Simulation summary

Compound, Symmetry, Method, Conventional cell volume [Å³], Number of formula units Z, Volume per atom [Å³]
S2O3Cl4, P-1, r²SCAN+D4, 403.0, 2, 22.39